First-principles data

Task: estimate the r²SCAN result for Zn₂Sn₂As₃N in C2, monoclinic.
Answer: volume of the conventional unit cell 346.7 Å³, number of formula units Z 2 and volume per atom 21.67 Å³